Simulation summary

With HSE06+D3, we obtain for GdBiTe3 [R3m] a cell volume (hexagonal axes) of 486.9 Å³ and a number of atoms in the cell of 15.
Calculations on tetradymite-type Sb2Te2Se with optB86b-vdW yield a unit-cell volume (hexagonal axes, 15 atoms) of 461.7 Å³.
With DFT (r2SCAN), we obtain for La2W2C3 [P21/c] a conventional cell volume of 458.9 Å³, a number of atoms in the cell of 28 and a volume per atom of 16.39 Å³.
With DFT (PBEsol), we obtain for BaSrCo2O6 [P-6m2] a conventional cell volume (10 atoms) of 123.0 Å³ and a volume per atom of 12.30 Å³.
Calculations on 3R-molybdenum diselenide with rev-vdW-DF2 yield a cell volume (hexagonal axes, 9 atoms) of 184.3 Å³ and a volume per atom of 20.47 Å³.
With rVV10, we obtain for eta-TiNi3 [P63/mmc] a unit cell volume (Z = 4) of 190.7 Å³.
With PET-MAD-S 1.6 (machine-learned potential), we obtain for HfWO4 [P4/mmm] a unit cell volume of 61.83 Å³, a number of formula units Z of 1 and a volume per atom of 10.30 Å³.
With DFT (r2SCAN), we obtain for LaPd2Zn2 [C2/m] a volume of the conventional unit cell of 194.3 Å³ and a number of formula units Z of 2.
With DFT (PBEsol), we obtain for MoW3 [Fm-3m] a cell volume of 249.1 Å³, a number of formula units Z of 4 and a volume per atom of 15.57 Å³.
Calculations on NbCrCo2 [Fm-3m] with DFT (r2SCAN) yield a unit-cell volume (16 atoms) of 210.9 Å³ and a volume per atom of 13.18 Å³.
With DFT (LDA), we obtain for Sr3ZrTi2O9 [Cmmm] a cell volume of 368.6 Å³ and a number of formula units Z of 2.
Calculations on YGaN2 [P3121] with PET-OMAD-S (machine-learned potential) yield a volume of the conventional unit cell of 163.2 Å³ and a number of formula units Z of 3.
With r2SCAN+rVV10, we obtain for ThBC [P4122] a cell volume V of 361.2 Å³, a number of atoms in the cell of 24 and a volume per atom of 15.05 Å³.
With PET-OMat-S (machine-learned potential), we obtain for CaCrO3 [Pm-3m] (remark: not the ground state) a cell volume V of 55.22 Å³ and a number of atoms in the cell of 5.
With DFT (r2SCAN), we obtain for CsAg3Cd4F12 [Im-3] a volume of the conventional unit cell (Z = 2) of 626.0 Å³.
With PET-OMAD-S (machine-learned potential), we obtain for AuSn4 [Ccce] a conventional cell volume of 495.9 Å³ and a number of formula units Z of 4.